At the r²SCAN level, tetragonal ScHfIn (space group I4mm) shows a cell volume of 134.6 Å³ and a number of atoms in the cell of 6.

According to GGA-PBEsol, CoCu2 (space group P-3m1) has a unit cell volume of 33.23 Å³ and a number of formula units Z of 1.

At the r²SCAN level, rhombohedral Ni6Fe3Si3O16 (space group R3m) shows a cell volume (hexagonal axes, Z = 3) of 807.2 Å³.

At the HSE level, LiSc(CO3)2 (space group R-3) shows a volume of the unit cell (hexagonal axes, Z = 3) of 299.4 Å³ and a volume per atom of 9.980 Å³.

At the GGA-PBEsol level, monoclinic IrHgSe4 (space group P2/m) shows a cell volume V of 131.5 Å³, a number of atoms in the cell of 6 and a volume per atom of 21.91 Å³.

According to r²SCAN, Fe7C3 (space group P63mc) has a volume of the unit cell (20 atoms) of 182.6 Å³.

At the MEAM (force field) level, cubic Rh (space group Fm-3m) shows a conventional cell volume (4 atoms) of 54.87 Å³.

According to GGA-PBEsol, hexagonal AuReN2 (space group P63/mmc) has a unit cell volume of 92.40 Å³ and a number of atoms in the cell of 8.

At the r2SCAN+rVV10 level, orthorhombic NiTeSe5 (space group Immm) shows a unit cell volume (14 atoms) of 309.7 Å³ and a volume per atom of 22.12 Å³.

At the PET-OMAD-S+D3(BJ) (machine-learned potential) level, trigonal Sr2SeI2 (space group P-3m1) shows a unit cell volume of 176.0 Å³ and a number of formula units Z of 1.

At the r²SCAN level, CuBO2 (space group R-3m) shows a unit-cell volume (hexagonal axes, Z = 3) of 90.12 Å³.

At the r2SCAN+D4 level, monoclinic GeSiSe3 (space group P21/c) shows a volume of the unit cell (20 atoms) of 543.8 Å³ and a volume per atom of 27.19 Å³.

According to GGA-PBEsol, tetragonal CaBSiN (space group P4/nmm) has a conventional cell volume of 99.81 Å³ and a number of formula units Z of 2.

At the r2SCAN+U+rVV10 level, orthorhombic Ra2Ag2O5 (space group Pna21) shows a unit-cell volume (36 atoms) of 674.3 Å³.

At the TM level, cubic Mg3Y (space group Pm-3m) shows a volume of the unit cell of 98.81 Å³ and a number of atoms in the cell of 4.

According to r²SCAN, Co10Ge3Si3 (space group P-62m) has a unit cell volume of 184.3 Å³ and a number of formula units Z of 1.